Formula  Space group  Theory  Result
CdCl2  R-3m  LDA  volume of the conventional unit cell (hexagonal axes) 205.1 Å³; number of formula units Z 3
B2NAs  R3m  PBE  cell volume V (hexagonal axes) 119.2 Å³; number of formula units Z 3; volume per atom 9.934 Å³